formula	symmetry	functional	result
Ti5NiGa4	P4/mmm, no. 123	r2SCAN meta-GGA	Ti–Ni nearest-neighbor distance 2.62 Å; first-neighbor distance r(Ga–Ga) 2.78 Å; first-neighbor distance r(Ti–Ti) 2.78 Å
NiV2O4(SeO3)2	P-1, no. 2	r2SCAN+U	V–O nearest-neighbor distance 1.63 Å; Se–O nearest-neighbor distance 1.66 Å; Ni–O nearest-neighbor distance 2.05 Å
MgNi2Cu3	P6/mmm, no. 191	r2SCAN meta-GGA	first-neighbor distance r(Cu–Cu) 2.37 Å; Ni–Cu nearest-neighbor distance 2.43 Å; Mg–Ni nearest-neighbor distance 2.73 Å
Cs2HgMoCl6	R-3m	r2SCAN+U+rVV10	Mo–Cl nearest-neighbor distance 2.47 Å; Hg–Cl nearest-neighbor distance 2.81 Å; Cs–Cl nearest-neighbor distance 3.68 Å
KTl2ScCl6	R-3, no. 148	r2SCAN+rVV10	Sc–Cl nearest-neighbor distance 2.48 Å; K–Cl nearest-neighbor distance 3.02 Å; Tl–Cl nearest-neighbor distance 3.20 Å
FrZnCmTe3	Cmcm, no. 63	r2SCAN+rVV10	Zn–Te nearest-neighbor distance 2.64 Å; minimum Cm–Te interatomic distance 3.10 Å; Fr–Te nearest-neighbor distance 3.88 Å
ZnTa2N4	Fd-3m, no. 227	r2SCAN meta-GGA	Zn–N nearest-neighbor distance 2.05 Å; Ta–N nearest-neighbor distance 2.09 Å
CaPtSi	Pnma, no. 62	r2SCAN meta-GGA	Pt–Si nearest-neighbor distance 2.50 Å; Ca–Pt nearest-neighbor distance 2.97 Å